DFT results

Ca2Ni2Zn in Immm, neutral Ni vacancy, 40-atom cell / r²SCAN / average nearest-neighbor outward relaxation at the defect site 0.051 Å / maximum host-atom displacement 0.337 Å
InAlAsSb in R3m, neutral antimony antisite on the aluminum site (Sb(Al)), 28-atom host supercell / r²SCAN / average nearest-neighbor outward relaxation at the defect site 0.276 Å / maximum host-atom displacement 0.307 Å
BeZn3SeTe3 in Cm, neutral Se vacancy, 32-atom cell / HSE06 / average nearest-neighbor outward relaxation at the defect site 0.067 Å / maximum host-atom displacement 1.042 Å
Hf3Ta3NbC7 in P1, neutral Ta vacancy (site 3 of 3), 28-atom cell / r²SCAN / average nearest-neighbor outward relaxation at the defect site 0.115 Å / maximum host-atom displacement 0.156 Å
AgTl3Te2 in P21/c, neutral Te-on-Tl antisite (8-fold site), 24-atom cell / r²SCAN / average nearest-neighbor outward relaxation at the defect site 0.026 Å / maximum host-atom displacement 0.503 Å
ZrNbSe₂Te₂ in P2/m, neutral vacant tellurium site (Va(Te)), 24-atom host supercell / r2SCAN+D3(BJ) / average nearest-neighbor outward relaxation at the defect site 0.332 Å / maximum host-atom displacement 0.492 Å
GeBi₂Se₄ in R3̄m, neutral selenium antisite on the bismuth site (Se(Bi)), (0001) biaxial strain ε = +0.8% (indexed on the ordered crystal's axes), 28 atoms per cell / PBEsol / average nearest-neighbor outward relaxation at the defect site -0.140 Å / maximum host-atom displacement 0.183 Å
Sn2Ge5 in P1, neutral Ge-on-Sn antisite (site 2 of 4), 28-atom cell / r²SCAN / average nearest-neighbor outward relaxation at the defect site -0.130 Å / maximum host-atom displacement 0.146 Å